Simulation summary

YFe$_4$Al$_8$ (I4/mmm) was studied in r2SCAN, where its percent a-axis strain at 1% volumetric strain equals 0.33 and its Δc/c$_0$ in percent at a ΔV/V$_0$ of 1% equals 0.34.

Within r²SCAN+rVV10, Ba$_2$GaGeN (P2$_1$/m) is found to have a percent a-axis strain at 1% volumetric strain of 0.28, a Δb/b (%) per 1% ΔV/V of 0.27 and a Δc/c$_0$ in percent at a ΔV/V$_0$ of 1% of 0.48.

orthorhombic lanthanum iron oxide was studied in r²SCAN+U, where its percent a-axis strain at 1% volumetric strain equals 0.42, its Δb/b (%) per 1% ΔV/V equals 0.33 and its Δc/c$_0$ in percent at a ΔV/V$_0$ of 1% equals 0.24.

Within r2SCAN, CoPdP (P4/nmm) is found to have a percent a-axis strain at 1% volumetric strain of 0.39 and a Δc/c$_0$ in percent at a ΔV/V$_0$ of 1% of 0.23.

Mn$_6$Si$_2$B (P-62m) was studied in r2SCAN, where its percent a-axis strain at 1% volumetric strain equals 0.31 and its Δc/c$_0$ in percent at a ΔV/V$_0$ of 1% equals 0.38.

VWO4 (I41md) was studied in r²SCAN+U (remark: In frozen waves, with the same functional and other k-points, the mode nearest to the one at 103i cm⁻¹ lies at 85i, so that frequency is doubtful), where its percent a-axis strain at 1% volumetric strain equals 0.38 and its Δc/c$_0$ in percent at a ΔV/V$_0$ of 1% equals 0.24.